First-principles data

Formula  Symmetry  Theory  Remark  Result
SnTi  P63/mmc, #194  vdW-DF-cx  -  unit-cell volume 106.8 Å³; number of atoms in the cell 4
CdSr2O3  Immm, #71  DFT (PBEsol)  -  unit-cell volume (12 atoms) 192.5 Å³; volume per atom 16.04 Å³
Y5C3P  R3, #146  r2SCAN meta-GGA  -  unit-cell volume (hexagonal axes) 1538 Å³; number of formula units Z 9
Ga4Ni3Pt  R3, #146  MACE-MPA-0 (machine-learned potential)  -  unit-cell volume (hexagonal axes) 322.3 Å³; number of atoms in the cell 24; volume per atom 13.43 Å³
Zr2S5  C2/m, #12  r2SCAN+rVV10  -  unit-cell volume 1814 Å³; number of formula units Z 12
MoWN  I-4m2, #119  DFT (PBEsol)  -  unit-cell volume (Z = 4) 142.3 Å³; volume per atom 11.86 Å³
GaFe2B2  Cmmm, #65  rMS-RPBEl  -  unit-cell volume 92.56 Å³; number of atoms in the cell 10; volume per atom 9.256 Å³
Al3As2Sb  I-4m2, #119  DFT (PBEsol)  -  unit-cell volume 298.4 Å³; number of formula units Z 2
Zr2SrBaO6  P4/mmm, #123  SevenNet-0 (machine-learned potential)  -  unit-cell volume 150.9 Å³; number of formula units Z 1
chalcopyrite magnesium silicon nitride  -  CHGNet 0.3.0 (machine-learned potential)  -  unit-cell volume (Z = 4) 173.1 Å³
ZnMg3SeS3  Cm, #8  r2SCAN meta-GGA  -  unit-cell volume 362.5 Å³; number of formula units Z 2; volume per atom 22.66 Å³
HfSiC2  P63mc, #186  DFT (PBEsol)  -  unit-cell volume 103.8 Å³; number of formula units Z 2; volume per atom 12.98 Å³
Al3GaPd4Y2  P-4m2, #115  r2SCAN meta-GGA  -  unit-cell volume 183.6 Å³; number of formula units Z 1
rutile (titanium(IV) oxide)  -  DFT (PBEsol)  -  unit-cell volume (Z = 2) 62.06 Å³; volume per atom 10.34 Å³
Al3GaN4  Imm2, #44  HSE06 hybrid DFT  -  unit-cell volume (16 atoms) 160.7 Å³; volume per atom 10.04 Å³
Al2Se3  Cc  r2SCAN meta-GGA  -  unit-cell volume (20 atoms) 507.4 Å³; volume per atom 25.37 Å³
C14H10Br2  P21/c, #14  r2SCAN+D3(BJ)  -  unit-cell volume 579.4 Å³; number of atoms in the cell 52
Fe3Li3Se4  Cm  DFT (PBEsol)  not the ground state  unit-cell volume (20 atoms) 374.2 Å³
Cu2OF2  Fddd  r2SCAN+U+rVV10  -  unit-cell volume 559.2 Å³; number of formula units Z 8
Er2Co3Si5  C2/c  r2SCAN meta-GGA  -  unit-cell volume 574.0 Å³; number of formula units Z 4
PdMn  C2/m, #12  PET-OMat-S (machine-learned potential)  not the ground state  unit-cell volume 122.3 Å³; number of atoms in the cell 8
LiNi5  P4/mmm, #123  MS1  -  unit-cell volume (Z = 1) 64.77 Å³
BeMgGe  P4/nmm, #129  r2SCAN meta-GGA  -  unit-cell volume (Z = 2) 92.64 Å³
Ga2Ir3Sr  P6/mmm, #191  SG4  -  unit-cell volume 104.7 Å³; number of formula units Z 1
VBaAs2O8  C2/m, #12  DFT (PBEsol)  -  unit-cell volume (Z = 2) 342.1 Å³; volume per atom 14.25 Å³
AcO  P-3m1  r2SCAN+rVV10  -  unit-cell volume (24 atoms) 534.0 Å³; volume per atom 22.25 Å³
CdSc3C  Pm-3m, #221  SCAN  -  unit-cell volume (Z = 1) 93.46 Å³
Al2NP  P3m1, #156  r2SCAN meta-GGA  -  unit-cell volume 59.77 Å³; number of formula units Z 1; volume per atom 14.94 Å³
Cd8Te3Se5  Cm, #8  PET-MAD-S 1.6+D3(BJ) (machine-learned potential)  -  unit-cell volume (32 atoms) 980.1 Å³; volume per atom 30.63 Å³
Sc3AlO  Cmmm  optB86b-vdW  -  unit-cell volume 336.7 Å³; number of formula units Z 4
Al5AsSb4  P4/mmm  DFT-LDA  -  unit-cell volume 204.4 Å³; number of formula units Z 1
Nb3TaO10  Cm, #8  SevenNet-l3i5 (machine-learned potential)  -  unit-cell volume 402.2 Å³; number of formula units Z 2; volume per atom 14.36 Å³